First-principles data

[r2SCAN+rVV10] In₂Ge₃Sb₂ (P3, #143): total magnetic moment per atom = 0.0 μB per atom
[r2SCAN+rVV10] Ba2MgTe3 (Pnma): energy above the convex hull = 0.0 meV per atom, atomization energy per atom = 4.06 eV atom⁻¹, mass density = 5.08 g/cm3, heat of formation with spin-orbit effects included = -1.751 eV atom⁻¹
[r2SCAN] W₂TiCN₂ (Cm, #8) (remark: doubtful): EPC constant λ = 0.067, electron mean free path λ (300 K) = 40.72 nm
[r2SCAN] crystalline W3Rh on amorphous HfO2 with 2 O/nm² between them (remark: a learned potential made the glass): vacuum work function of the electrode cleaved from the insulator = 5.090 eV, unrelaxed work of separation = 2.767 J m-2
[r2SCAN+rVV10] Mg₄CsSb₂As (P4/mmm, #123): energy above the convex hull = 24 meV per atom, atomization energy per atom = 2.78 eV atom⁻¹, mass density = 3.83 g/cm3, heat of formation with spin-orbit effects included = -0.689 eV atom⁻¹
[r2SCAN] Au₄Ag₃Ge (I4/mmm, #139): number of electrons in occupied 4p states per Ge atom = 2.9, EF-referenced center of mass of the occupied Ge 4p partial DOS = -4.02 eV
[r2SCAN+rVV10] C₈H₉I₃O₂Te (P1̄, #2): hole eff. mass (6° from c) = 0.48 mₑ, effective mass of holes at 21° to the b-axis = 5.2 mₑ
[r2SCAN with the coupling to phonons] Ti₅O (C2/m, #12), spin-orbit: if heavy: Sommerfeld constant from r2SCAN with any spin-orbit coupling correction included = 12.01 mJ/(mol K²)
[r2SCAN + spin-orbit coupling] GaCoNi₂ (I4/mmm, #139): cobalt orbital moment m_orb for S ∥ c = 0.080 μ_B, Ni orbital moment for magnetization along the a axis = 0.013 μ_B, Co orbital moment for magnetization along the a axis = 0.079 μ_B
[HSE06] K₂ZnCr₄O₁₄·2H₂O (P1̄, #2): calculated band gap = 4.1 eV
[HSE06] PtPdTe₃ (R3̄m, #166): calculated E_gap with SO coupling = 0.00 eV
[N12] Sn2Si4GeC (Pm): formation energy = 0.3 eV atom⁻¹
[r2SCAN+rVV10] Pnma YScO₃(001)/Fm3̄m Al(110) interface (remark: this method missed its lab check): out-of-plane static permittivity of the film's bulk crystal = 23.9, surface-normal component of the film material's bulk electronic dielectric tensor = 4.44
[r2SCAN] La2CoGa2 (P-1): stiffness coefficient c24 = 4.2 GPa, stiffness coefficient c25 = -4.5 GPa, stiffness coefficient c26 = -0.4 GPa, stiffness coefficient c34 = 3.9 GPa, stiffness coefficient c35 = -15.0 GPa, stiffness coefficient c36 = 0.1 GPa
[r2SCAN] Ga₃AgAs₂Se₂ (P4̄m2, #115), temp. 600 K: ω at 50% κph accumulation (100 nm grains) = 74 cm⁻¹, ω at 90% κph accumulation (100 nm grains) = 181 cm⁻¹
[r2SCAN] IrCo₂Pa (P4/mmm, #123): site-projected magnetic moment of Pa = -0.43 μ_B, site-projected magnetic moment of Co = 1.11 μ_B, site-projected magnetic moment of Ir = 0.14 μ_B
[r2SCAN+rVV10] a-Hf-Mg-O (cation ratio Hf:Mg = 58:42) (remark: a learned potential made the glass): ρ = 7.50 g/cm3
[r2SCAN] B2 AlIr, temp. 300 K: median mean free path of heat carriers = 86 nm, median group velocity vg of the heat carriers = 1.9 km s⁻¹, τ_median of heat-conducting phonons = 29 ps
[HSE06 + spin-orbit coupling] double perovskite Ba₂NaIO₆, hole-type charge carriers: S (300 K, doping 1e+18 cm⁻³) = 763 μV/K, S (300 K, doping 1e+19 cm⁻³) = 565 μV/K, S (300 K, doping 1e+20 cm⁻³) = 368 μV/K, S (300 K, doping 1e+21 cm⁻³) = 178 μV/K
[r2SCAN+rVV10] CuH₃IO₆·H₂O (P2₁2₁2₁, #19): formation energy = -0.8 eV atom⁻¹
[r2SCAN with HSE06 band edges] Na₃BP₂ (P2₁/c, #14), Si_B center, at the chemical potential limit most favorable to the defect: ΔHf (EF = E_VBM + Eg/2) = 1.78 eV
[r2SCAN+U+rVV10] NpMnNaBr₆ (P3̄1c, #163): electron DOS effective mass = 23 mₑ, effective density of states for electrons at room temperature = 2.8e+21 per cm³, E(next same-spin CB) − E(lowest CB) = 0.00 eV, effective mass (holes) = 46 mₑ, m*_DOS,h = 14 mₑ, valence-band effective DOS at room temperature = 1.3e+21 per cm³
[r2SCAN with HSE06 band edges] BiMgVO5 (P21/c), Pm on Bi's site, in the growth that favours it most (remark: further charges may be stable): defect formation energy at the valence band maximum (q = +2) = 0.01 eV, defect formation energy at the valence band maximum (q = +1) = 0.11 eV, defect formation energy at the valence band maximum (q = 0) = 0.81 eV
[r2SCAN] Fe2Co2Ge (R-3m), (10-11) surface: surface energy per unit area = 2.2 J m-2